Calculated properties

Compound, Space group, Theory, Remark, Result
tetragonal B2FeIrSr, I-4m2, DFT (PBEsol), -, magnetic moment 0.47 μB/formula unit
monoclinic Al2CdS2Se2, C2, DFT (PBEsol), -, total magnetic moment 0.00 μB per formula unit
Li5Fe4Co2As6, P4mm, r2SCAN meta-GGA, -, net magnetic moment 0.00 μB/formula unit
Heusler AlCo2Ti, Fm-3m, BEEF-vdW, -, net magnetic moment 1.0 μB per formula unit
orthorhombic ILuS, Pmmn, rev-vdW-DF2, -, total magnetic moment per formula unit 0.00 Bohr magnetons
monoclinic KCa2Mo2O8(OH)·H2O, Cm, HSE06 hybrid DFT, -, net moment 0.00 μB/formula unit
tetragonal gallium oxide chloride (GaOCl), P4/nmm, r2SCAN+rVV10, -, total spin moment 0.00 μB/formula unit
Sn3VS7Te, P3m1, optB86b-vdW, another spin order may be lower, net magnetic moment 1.19 μB/formula unit
cubic Ni2ScZn, Fm-3m, r2SCAN meta-GGA, -, net magnetic moment 0.00 μB/formula unit
tetragonal Ga5V2, P4/mbm, r2SCAN meta-GGA, -, total magnetic moment 0.00 μB/formula unit
orthorhombic P2S6Sn, Pnn2, r2SCAN+rVV10, -, total magnetic moment 0.00 μB per formula unit
rhombohedral Gd4S3Si, R-3m, r2SCAN meta-GGA, -, magnetic moment 0.00 μB per formula unit
Sr2ScGaSe5, Cmc21, HSE06 hybrid DFT, -, M_tot 0.00 μB per formula unit
orthorhombic Br3FNaSc, Cmmm, r2SCAN+rVV10, -, total spin moment per formula unit 0.00 μB
Na2PtPaO6, R-3, r2SCAN meta-GGA, -, total magnetic moment 0.00 μB/formula unit
tetragonal CoCsF7Ni, P4mm, r2SCAN+U, -, total magnetic moment 0.00 μB/formula unit
Ti4FeSiSb2, I4/mcm, DFT (PBE), -, total magnetic moment 0.00 μB per formula unit
orthorhombic FeRuZn6, Cmcm, HSE06 hybrid DFT, not the ground state, magnetic moment 2.12 μB per formula unit
tetragonal MnOsTa2, P4/mmm, r2SCAN meta-GGA, -, magnetic moment 0.00 μB/formula unit
rhombohedral Ba2In2MnO6, R-3m, r2SCAN+rVV10, another spin order may be lower, magnetic moment 3.00 μB/formula unit
CaMoC2, P63/mmc, r2SCAN meta-GGA, -, total magnetic moment per formula unit 0.00 μB
tetragonal Fe4Zn3, I4/mmm, BEEF-vdW, other calculations of this phase find no net moment, magnetic moment per formula unit 8.33 μB
orthorhombic BaLi4Zn, Pmmm, r2SCAN meta-GGA, -, magnetic moment 0.00 μB per formula unit
Cu2ZnSiTe3S, Cm, r2SCAN meta-GGA, -, magnetic moment 0.00 μB/formula unit